Calculated properties

AlAsTe (space group P2₁3, #198) by DFT (r2SCAN) -> compression modulus 68 GPa
C₁₄H₄S₁₂ (space group P-1, #2), at 4 GPa by r2SCAN+D3(BJ) -> lattice parameter a 5.845 Å, lattice constant b 6.043 Å, unit-cell parameter c 11.28 Å, calculated density 2.411 g/cc, average nearest-neighbor distance 1.433 Å, shortest center-to-vertex distance in the C coordination polyhedron 1.081 Å
PdP2O7 (space group P21/c) by DFT (r2SCAN) -> electron effective mass m* 0.89 m_0
I4/mmm Pt2Si(112) on P-4m2 InGaSb2(100) [zincblende (110)] by r2SCAN+rVV10 -> shortest distance across the interface 2.61 Å, interfacial dipole energy 1.26 eV